According to DFT-r2SCAN, hexagonal ScTc2Be9 [P63/mmc, no. 194] has an interband part of Im ε(ω) at a photon energy of 0.5 eV of 73, an interband part of Im ε(ω) at a photon energy of 0.75 eV of 36, an interband part of Im ε(ω) at a photon energy of 1 eV of 34, an interband part of Im ε(ω) at a photon energy of 1.25 eV of 33, an interband part of Im ε(ω) at a photon energy of 1.5 eV of 33 and an interband part of Im ε(ω) at a photon energy of 2 eV of 25.